Computed values

| Compound | Space group | Functional | Result |
|---|---|---|---|
| LaYPd<sub>4</sub>In<sub>2</sub> | No. 187 | r²SCAN | colour CIELAB (L*) 69; colour CIELAB (a*) 19; colour CIELAB (b*) 1; colour CIELAB (C*) 19 |
| La2Pd2Te | P4/mbm | r2SCAN+rVV10 | colour CIELAB (L*) 73; colour CIELAB (a*) 5; colour CIELAB (b*) 4; colour CIELAB (C*) 6 |
| Nb<sub>5</sub>Cu<sub>4</sub>Ge<sub>4</sub> | No. 87 | r²SCAN | colour CIELAB (L*) 76; colour CIELAB (a*) 1; colour CIELAB (b*) 2; colour CIELAB (C*) 2 |
| YCo<sub>2</sub>RuC | No. 123 | r²SCAN | colour CIELAB (L*) 75; colour CIELAB (a*) 3; colour CIELAB (b*) 2; colour CIELAB (C*) 4 |
| MgTi<sub>4</sub>GaN<sub>2</sub> | No. 187 | r²SCAN | colour CIELAB (L*) 76; colour CIELAB (a*) -5; colour CIELAB (b*) 3; colour CIELAB (C*) 5 |
| Ca3Mg2Au2P4 | P-3m1 | r²SCAN | colour CIELAB (L*) 69; colour CIELAB (a*) -8; colour CIELAB (b*) 2; colour CIELAB (C*) 8 |
| Ba<sub>2</sub>GaN | No. 62 | r2SCAN+rVV10 | colour CIELAB (L*) 61; colour CIELAB (a*) -1; colour CIELAB (b*) -2; colour CIELAB (C*) 2 |
| Sc<sub>2</sub>CrRu<sub>3</sub> | No. 194 | r²SCAN | colour CIELAB (L*) 83; colour CIELAB (a*) 2; colour CIELAB (b*) 2; colour CIELAB (C*) 3 |
| Ba2AgGa3 | Fmmm | r²SCAN | colour CIELAB (L*) 73; colour CIELAB (a*) 11; colour CIELAB (b*) 10; colour CIELAB (C*) 15 |
| La<sub>3</sub>AgAl<sub>3</sub>Si<sub>2</sub> | No. 189 | r²SCAN | colour CIELAB (L*) 81; colour CIELAB (a*) -2; colour CIELAB (b*) 3; colour CIELAB (C*) 3 |
| L12 ScPt<sub>3</sub> | No. 221 | r²SCAN | colour CIELAB (L*) 82; colour CIELAB (a*) -3; colour CIELAB (b*) -2; colour CIELAB (C*) 3 |
| Ni<sub>2</sub>FeGe | No. 123 | r²SCAN | colour CIELAB (L*) 85; colour CIELAB (a*) -1; colour CIELAB (b*) 4; colour CIELAB (C*) 4 |
| Pt<sub>4</sub>SnSb<sub>3</sub> | No. 25 | r²SCAN | colour CIELAB (L*) 85; colour CIELAB (b*) 6; colour CIELAB (C*) 6 |
| Au<sub>5</sub>Sn | No. 65 | r²SCAN | colour CIELAB (L*) 88; colour CIELAB (a*) -1; colour CIELAB (b*) 10; colour CIELAB (C*) 10 |
| Ca3Rh2Sn7 | Cmmm | r²SCAN | colour CIELAB (L*) 75; colour CIELAB (a*) 3; colour CIELAB (b*) -1; colour CIELAB (C*) 3 |
| Ba<sub>2</sub>CuGa<sub>7</sub> | No. 99 | r²SCAN | colour CIELAB (L*) 81; colour CIELAB (a*) 1; colour CIELAB (b*) 1; colour CIELAB (C*) 1 |
| FeCo<sub>2</sub>Pt | No. 119 | r²SCAN | colour CIELAB (L*) 82; colour CIELAB (a*) 1; colour CIELAB (b*) 1; colour CIELAB (C*) 1 |
| AgAu<sub>6</sub>Sn | No. 38 | r²SCAN | colour CIELAB (L*) 88; colour CIELAB (a*) 1; colour CIELAB (b*) 13; colour CIELAB (C*) 13 |
| Pd<sub>5</sub>Pt<sub>2</sub>Zn<sub>4</sub> | No. 12 | r²SCAN | colour CIELAB (L*) 81; colour CIELAB (a*) 0.00; colour CIELAB (b*) 5; colour CIELAB (C*) 5 |
| ordered HfSb<sub>0.5</sub>As<sub>0.5</sub> | No. 160 | r²SCAN | colour CIELAB (L*) 76; colour CIELAB (a*) -1; colour CIELAB (b*) 0.00; colour CIELAB (C*) 1 |
| Sc2Mo2C3 | C2/m | r²SCAN | colour CIELAB (L*) 75; colour CIELAB (a*) -1; colour CIELAB (b*) 3; colour CIELAB (C*) 3 |
| ZrB (zirconium monoboride) | No. 62 | r²SCAN | colour CIELAB (L*) 71; colour CIELAB (a*) 0.00; colour CIELAB (b*) 0.00; colour CIELAB (C*) 0.00 |
| Ba<sub>3</sub>SnO | No. 74 | r2SCAN+rVV10 | colour CIELAB (L*) 69; colour CIELAB (a*) -1; colour CIELAB (b*) 6; colour CIELAB (C*) 7 |
| Au<sub>8</sub>Zn<sub>2</sub>Al<sub>3</sub> | No. 65 | r²SCAN | colour CIELAB (L*) 91; colour CIELAB (a*) 0.00; colour CIELAB (b*) 5; colour CIELAB (C*) 5 |